DFT results

VNiPd2 (I4/mmm)
functional: DFT (r2SCAN)
field gradient Vzz (V): 0.11 ×10²¹ V/m²
field gradient's asymmetry (V): 0.25
quadrupole coupling size (V): 0.142 MHz
highest NQR line (V): 0.030 MHz
field gradient Vzz (Ni): -5.93 ×10²¹ V/m²
field gradient's asymmetry (Ni): 0.21

Cl7SV3 (Cm, no. 8)
functional: r2SCAN+U+rVV10
Curie Weiss temperature: 18 K

GaAl4Sb3As2 (R3m)
functional: HISS+SOC
theoretical band gap: 0.60 eV

tetragonal TaO2(100) on MAX-phase Ti2AlN(0001)
functional: r2SCAN+rVV10
work of separation: 3.93 J/m²
shortest distance across: 2.13 Å
contact potential: -0.923 eV

GaSiY2 (P2_1/m, no. 11)
functional: DFT (r2SCAN)
plasma frequency: 2.39 eV
rms Fermi velocity: 3.75 ×10⁵ m/s
resistivity times mean free path: 34.5 ×10⁻¹⁶ Ω m²
lowest plasma frequency: 0.95 eV
highest plasma frequency: 3.90 eV
resistivity times mean free path along best axis: 13.8 ×10⁻¹⁶ Ω m²

CuN2O6 (P-1, no. 2)
functional: r2SCAN+rVV10
hole mass (at 13° from b): 2.2 m_e
hole mass (at 22° from a): 7.2 m_e
hole mass (at 17° from the normal to the ab plane): 18 m_e

AuZnZr (Immm, no. 71)
functional: DFT (r2SCAN)
field gradient Vzz (Zn): 6.33 ×10²¹ V/m²
field gradient's asymmetry (Zn): 0.16

Ga3Rh2Sc2 (C2/m, no. 12)
functional: DFT (r2SCAN)
shear modulus: 48.1 GPa
Young's modulus: 128 GPa
Poisson ratio: 0.33
density: 7.17 g/cm³
hydrostatic bulk modulus: 120 GPa
universal anisotropy index: 1.1

O6SrTa2 (P4/mmm, no. 123), mobile holes (h⁺)
functional: r2SCAN with spin–orbit coupling
highest power factor over relaxation time (300 K): 25 ×10¹⁰ W/(m K² s)
highest power factor over relaxation time (600 K): 50 ×10¹⁰ W/(m K² s)
highest power factor over relaxation time (900 K): 66 ×10¹⁰ W/(m K² s)

Po2Th (P-3m1, no. 164)
functional: HSE06+D3
theoretical band gap: 1.09 eV

Ba3In11 (Immm, no. 71)
functional: DFT (r2SCAN)
states at the Fermi level: 0.41 per eV per atom

amorphous Si27.9Y12.5O29.8N29.8
functional: r2SCAN+rVV10
remark: a learned potential made the glass; this method failed its lab check; its conductivities tend to be low
Allen-Feldman thermal conductivity (600 K): 1.04 W/(m K)